In$_{2}$Ni$_{4}$ZrSc [P$\bar{6}$m2]
functional: r²SCAN
volume of the conventional unit cell: 126.8 Å³
number of atoms in the cell: 8
volume per atom: 15.85 Å³

Ti2CoCuSn2 [P3m1]
functional: PET-OMat-S (machine-learned potential)
volume of the unit cell (6 atoms): 102.7 Å³